Simulation summary

According to DFT (r2SCAN), a stack with a mixed oxide of boron (75%) and vanadium (25%) between amorphous SiO$_2$ and amorphous HfO$_2$ (remark: a learned potential made the glass) has a ΔV$_{th}$ of -0.176 V, an extra thickness of 2.62 Å and a formation energy per cation from the crystalline oxide of 0.068 eV.